First-principles data

r2SCAN predicts that LaS3Sc in Pnma has a La-site Vzz of -8.79 ×10²¹ V/m², an asymmetry parameter of the electric field gradient at La of 0.19, a magnitude of the La quadrupole coupling constant of 43.8 MHz, a highest zero-field quadrupole resonance frequency of the La nuclei of 9.35 MHz, a Sc-site Vzz of 1.50 ×10²¹ V/m² and an asymmetry parameter of the electric field gradient at Sc of 0.24. r2SCAN+U gives Na3Ni2O6Os in C2/m a Ni-site Vzz of 0.42 ×10²¹ V/m², a magnitude of the Ni quadrupole coupling constant of 1.65 MHz and a highest zero-field quadrupole resonance frequency of the Ni nuclei of 0.826 MHz. r2SCAN+U predicts that F6RbTl2V in P2_1/c has a Rb-site Vzz of -5.69 ×10²¹ V/m², an asymmetry parameter of the electric field gradient at Rb of 0.41, a magnitude of the Rb quadrupole coupling constant of 18.4 MHz, a highest zero-field quadrupole resonance frequency of the Rb nuclei of 9.44 MHz, a Tl-site Vzz of -6.58 ×10²¹ V/m² and an asymmetry parameter of the electric field gradient at Tl of 0.69. r2SCAN gives MgRh6Sb4 in P-6m2 a Mg-site Vzz of -0.03 ×10²¹ V/m².